Computed values

Within DFT-r2SCAN, 4H-SiC with an a-TiO2 overlayer (remark: a learned potential made the glass) is found to have an insulator density of 3.38 g/cm³ and an insulator's optical permittivity of 4.89.

Rb2Rh2NpS6 (space group C2/m, monoclinic) was studied in DFT-r2SCAN, where its band centre from the valence band top (filled shells, Np 5f) equals -0.66 eV, its electrons per atom (filled shells, S 3p) equals 4.6 and its band centre from the valence band top (filled shells, S 3p) equals -3.06 eV.